Compound	Symmetry	Theory	Remark	Result
orthorhombic IrNd$_2$La	Pnma, orthorhombic	r²SCAN+rVV10	4f moments left out; the magnetic order is undecided	total magnetic moment 0.50 μB/formula unit
orthorhombic NiPtCoMn	Pmmm, orthorhombic	LDA	another spin order may be lower	magnetic moment 4.78 μB per formula unit
S2 Sc1 Se2 V1	P3m1	PBE+D3(BJ)	another spin order may be lower	total spin moment 0.86 μB per formula unit
tetragonal CdF$_2$ (cadmium(II) fluoride)	P4$_2$/mnm, tetragonal	r²SCAN	-	magnetic moment 0.00 μB/formula unit
CuSnO2	P63/mmc	HSE06	another spin order may be lower	total spin moment 1.54 μB per formula unit
tetragonal PtMn$_3$	P$\bar{4}$m2, tetragonal	r²SCAN	-	total magnetic moment 0.00 μB per formula unit
cubic MnNi$_5$Se$_8$	F$\bar{4}$3m, cubic	r²SCAN	-	total magnetic moment per formula unit 2.19 μB
hexagonal TaRbSe$_3$	P6$_3$mc, hexagonal	r²SCAN+rVV10	-	total spin moment per formula unit 0.00 μB
cubic FeZrSr$_2$O$_6$	Fm$\bar{3}$m, cubic	MS-B86bl	other calculations of this phase find no net moment	net magnetic moment 2.0 μB/formula unit
LiNiCoF6	Cmmm	r²SCAN+U	-	total magnetic moment 2.00 μB/formula unit
orthorhombic Mn$_2$LaSiC	Cmcm, orthorhombic	r²SCAN	-	magnetic moment 0.00 μB/formula unit
tetragonal InAm	P4/mmm, tetragonal	r²SCAN	-	total magnetic moment 0.00 μB per formula unit